First-principles data

Compound & Space group & Theory & Result \\
\hline
MgAs2 & Cmce & TM & conventional cell volume (Z = 12) 760.6 Å³; volume per atom 21.13 Å³ \\
NaMn4P3 & #107 & r2SCAN & conventional cell volume (16 atoms) 320.3 Å³ \\
rutile-type CaBr2 & - & r2SCAN & conventional cell volume (6 atoms) 202.7 Å³ \\
Ta2CN & #187 & SCAN & conventional cell volume 43.93 Å³; number of formula units Z 1; volume per atom 10.98 Å³ \\
Sm2HfN3 & Immm & r2SCAN & conventional cell volume (Z = 2) 186.6 Å³ \\
HoN & Fm-3m & rVV10 & conventional cell volume 118.4 Å³; number of formula units Z 4 \\
NbNi2 & Fd-3m & PET-OMat-S (machine-learned potential) & conventional cell volume (Z = 8) 312.0 Å³; volume per atom 13.00 Å³ \\
ordered Zr0.25Ti0.75Si & #25 & PBE & conventional cell volume (8 atoms) 126.3 Å³ \\